{"formula": "Pd₇Na", "sg": "P6₃/mmc", "xc": "BEEF-vdW", "cell volume (16 atoms) [Å³]": 258.9}
{"formula": "Cd₄Se₃Te", "sg": "P3m1", "xc": "Stillinger-Weber (force field)", "cell volume V [Å³]": 233.3, "number of formula units Z": 1, "volume per atom [Å³]": 29.16}